First-principles data

| Compound | Space group | Method | Calculated VBM–CBM gap [eV] |
|---|---|---|---|
| Tl2SrCeS4 | P2/m, monoclinic | hybrid DFT (HSE06) | 1.05 |
| RhPd3 | I4/mmm, tetragonal | optB88-vdW | 0.00 |
| COS | R3m | HSE06+D3 | 6.18 |
| MgZrNi2 | Immm, orthorhombic | mBEEF | 0.00 |